crystal  space group  method  remark  result
BiAuO2  Cmcm  r²SCAN  -  unit cell volume (16 atoms) 283.5 Å³
CsZnSb2  P4/nmm  r2SCAN+rVV10  -  unit cell volume 270.0 Å³; number of formula units Z 2; volume per atom 33.75 Å³
Rb2NaKH4  Cmmm  r²SCAN  -  unit cell volume 369.0 Å³; number of formula units Z 2
ilmenite sodium bismuthate  -  optB88-vdW  -  unit cell volume (hexagonal axes) 454.0 Å³; number of atoms in the cell 30
ordered GeS0.25Se0.75  Pm  r2SCAN+rVV10  -  unit cell volume 184.4 Å³; number of atoms in the cell 8
NbWSi2C4  P3m1  r²SCAN  -  unit cell volume (8 atoms) 94.80 Å³; volume per atom 11.85 Å³
La2Ga2P  R-3m  r2SCAN+rVV10  -  unit cell volume (hexagonal axes, 30 atoms) 755.7 Å³; volume per atom 25.19 Å³
CaMg3Cu3  P63/m  GGA-PBEsol  -  unit cell volume (Z = 2) 266.7 Å³
ordered AlSe0.75S0.25  P3m1  PET-OMat-S+D3(BJ) (machine-learned potential)  -  unit cell volume (8 atoms) 189.3 Å³
Pt9Ga3B4  P-62c  r²SCAN  -  unit cell volume 431.7 Å³; number of atoms in the cell 32
TiNiSi4  P2/c  MACE-MPA-0 (machine-learned potential)  -  unit cell volume 159.6 Å³; number of atoms in the cell 12
LiPaO3  R3c  r²SCAN  -  unit cell volume (hexagonal axes) 396.3 Å³; number of formula units Z 6
Mn13O16(PO4)2  I4_122  r2SCAN+U  -  unit cell volume 1668 Å³; number of formula units Z 4
YPt3Sn  I4mm  r²SCAN  -  unit cell volume (Z = 2) 201.9 Å³
NbVAu10  C2/m  optPBE-vdW  not the ground state  unit cell volume 433.6 Å³; number of atoms in the cell 24
NbVNi6  P-6m2  HSEsol  -  unit cell volume (Z = 1) 88.52 Å³
CoNiGeSi  P2_1/m  SevenNet-0 (machine-learned potential)  -  unit cell volume 100.6 Å³; number of formula units Z 2
Sc8Si5C  I-4  r²SCAN  -  unit cell volume 522.1 Å³; number of formula units Z 2; volume per atom 18.65 Å³
Li2ScBO4  I-4  SevenNet-0 (machine-learned potential)  -  unit cell volume (Z = 2) 161.2 Å³
Nb  Im-3m  r2SCAN+rVV10  -  unit cell volume 35.79 Å³; number of atoms in the cell 2; volume per atom 17.90 Å³
LiNbIrGa  F-43m  PET-MAD-S 1.6+D3(BJ) (machine-learned potential)  -  unit cell volume (Z = 4) 228.3 Å³
LaYC2I2  Cm  PBE+D3(BJ)  -  unit cell volume 309.6 Å³; number of formula units Z 2; volume per atom 25.80 Å³
Ta2BeB6  P6mm  r²SCAN  -  unit cell volume (Z = 1) 79.38 Å³; volume per atom 8.820 Å³
TiSiO4 (titanium orthosilicate)  F-43m  GGA-PBE  -  unit cell volume 506.8 Å³; number of atoms in the cell 24; volume per atom 21.11 Å³
BPS4  I222  r2SCAN+D3(BJ)  -  unit cell volume 258.6 Å³; number of formula units Z 2
SrLuCuTeSe2  Cmcm  r2SCAN+rVV10  -  unit cell volume 617.5 Å³; number of atoms in the cell 24
higher manganese silicide Mn4Si7  -  r²SCAN  -  unit cell volume 513.0 Å³; number of atoms in the cell 44
Tl2Sr11Zn23O36  P1  HSE  -  unit cell volume (Z = 1) 908.6 Å³
TiNbO4  Pmma  r²SCAN  -  unit cell volume 217.8 Å³; number of atoms in the cell 12; volume per atom 18.15 Å³
Li2MgBr3Cl  Amm2  HSE  -  unit cell volume (14 atoms) 320.3 Å³; volume per atom 22.88 Å³
Cs3ClBr2  P-6m2  LDA  -  unit cell volume (6 atoms) 246.7 Å³
In4GaAl2Sb7  R3m  LDA  -  unit cell volume (hexagonal axes) 1329 Å³; number of formula units Z 3